DFT results

Calculations on Ni$_3$(AsO$_4$)$_2$ (space group Cmce, #64) (temperature: 300, grain: 50) with Boltzmann equation in PBEsol yield an average fractional linewidth Γ/ω at room temperature from the phonon BTE with PBEsol force constants of 1.40 % and a ratio of off-diagonal to total phonon thermal conductivity at room temperature in a PBEsol BTE calculation of 3.00 %.